DFT results

Task: estimate the DFT (r2SCAN) result for Ta2Ni9Zn [P4/mmm].
Answer: quadrupole coupling size (Zn) 1.17 MHz and highest NQR line (Zn) 0.352 MHz

Task: estimate the DFT (r2SCAN) result for monoclinic DyTiO₃Cl [#12].
Answer: quadrupole coupling size (Cl) 1.82 MHz and highest NQR line (Cl) 0.998 MHz